First-principles data

## Cu<sub>8</sub>Rh (No. 139)
DFT (r2SCAN) results
unit cell volume (Z = 2): 211.6 Å³
volume per atom: 11.75 Å³

## Ir<sub>3</sub>PuB<sub>2</sub> (No. 191)
DFT (PBEsol) results
unit cell volume (6 atoms): 79.07 Å³

## V9Hg2B16 (R-3m)
DFT (r2SCAN) results
unit cell volume (hexagonal axes): 724.9 Å³
number of atoms in the cell: 81
volume per atom: 8.950 Å³

## FeSi5 (I4/mcm)
DFT (r2SCAN) results
unit cell volume (24 atoms): 310.1 Å³

## Al<sub>2</sub>MgGeN<sub>4</sub> (No. 121)
r2SCANh results
unit cell volume (16 atoms): 175.4 Å³

## Zr<sub>7</sub>YBa<sub>16</sub>O<sub>32</sub> (No. 123)
DFT (r2SCAN) results
unit cell volume: 959.3 Å³
number of formula units Z: 1

## Ag<sub>3</sub>MgCa<sub>4</sub>Sr<sub>4</sub> (No. 1)
DFT (PBEsol) results
unit cell volume (12 atoms): 418.9 Å³
volume per atom: 34.90 Å³

## Al<sub>2</sub>GaScN<sub>4</sub> (No. 123)
SevenNet-0 (machine-learned potential) results
unit cell volume: 77.05 Å³
number of formula units Z: 1

## K3Mg2US6 (C2/m)
DFT (r2SCAN) results
unit cell volume (24 atoms): 572.4 Å³

## SnIrMgLi (No. 216)
DFT (r2SCAN) results
unit cell volume: 258.9 Å³
number of atoms in the cell: 16

## NbLuO<sub>4</sub> (No. 14)
AM05 results
unit cell volume (12 atoms): 154.6 Å³

## Zn<sub>2</sub>CdSb<sub>2</sub> (No. 164)
PBE+D3(BJ) results
unit cell volume (Z = 1): 119.0 Å³

## AuPtScY (No. 216)
DFT (r2SCAN) results
unit cell volume (16 atoms): 325.4 Å³

## ordered Sc<sub>0.5</sub>Ga<sub>0.5</sub>N (No. 26)
DFT (r2SCAN) results
unit cell volume: 102.2 Å³
number of atoms in the cell: 8

## Ta<sub>2</sub>CrCN<sub>2</sub> (No. 139)
PET-OMat-S (machine-learned potential) results
unit cell volume (Z = 2): 126.3 Å³

## Al<sub>2</sub>Co<sub>3</sub>Hf (No. 123)
DFT (r2SCAN) results
unit cell volume: 75.70 Å³
number of formula units Z: 1

## VFeCoZn (F-43m)
r2SCAN-L results
unit cell volume (16 atoms): 182.8 Å³

## 2H-WTe<sub>2</sub>
r2SCAN+D4 results
unit cell volume (6 atoms): 155.4 Å³

## Cd<sub>2</sub>Y<sub>2</sub>RbCsN<sub>4</sub> (No. 16)
optB88-vdW results
unit cell volume: 251.2 Å³
number of formula units Z: 1

## Sr<sub>2</sub>N (No. 166)
rev-vdW-DF2 results
unit cell volume (hexagonal axes): 260.0 Å³
number of atoms in the cell: 9

## SnV (No. 191)
PET-OMat-S (machine-learned potential) results
unit cell volume (6 atoms): 119.4 Å³
volume per atom: 19.91 Å³

## zinc-blende BP (F-43m)
DFT (r2SCAN) results
unit cell volume (8 atoms): 93.52 Å³
volume per atom: 11.69 Å³

## InNi<sub>2</sub>La<sub>2</sub> (No. 127)
DFT (r2SCAN) results
unit cell volume: 225.1 Å³
number of formula units Z: 2

## Mg7Zn (Fm-3m)
r2SCAN+D3(BJ)+SOC results
unit cell volume: 666.7 Å³
number of formula units Z: 4

## CsSbSe<sub>2</sub> (No. 14)
vdW-DF2 results
unit cell volume (16 atoms): 648.5 Å³
volume per atom: 40.53 Å³

## WK<sub>2</sub>Cl<sub>6</sub> (No. 139)
r2SCAN+rVV10 results
unit cell volume: 464.0 Å³
number of formula units Z: 2
volume per atom: 25.78 Å³

## Fe<sub>2</sub>K<sub>2</sub>Rb<sub>4</sub>O<sub>5</sub> (No. 12)
PBE+U results
unit cell volume: 586.0 Å³
number of formula units Z: 2

## Au<sub>3</sub>Y<sub>3</sub>Sb<sub>4</sub> (No. 220)
DFT (r2SCAN) results
unit cell volume: 972.4 Å³
number of atoms in the cell: 40
volume per atom: 24.31 Å³

## PbCd<sub>5</sub>Se<sub>4</sub>Te<sub>2</sub> (No. 156)
PET-OMat-S (machine-learned potential) results
unit cell volume: 404.2 Å³
number of formula units Z: 1

## CuUBa<sub>2</sub>O<sub>6</sub> (No. 87)
DFT (r2SCAN) results
unit cell volume: 297.3 Å³
number of formula units Z: 2
volume per atom: 14.87 Å³

## MgNaKSiS<sub>4</sub> (No. 23)
r2SCAN+D3(BJ)-ATM results
unit cell volume: 343.4 Å³
number of atoms in the cell: 16
volume per atom: 21.47 Å³

## ZnGeN2 (R3m)
PET-OMat-S (machine-learned potential) results
unit cell volume (hexagonal axes, Z = 3): 143.4 Å³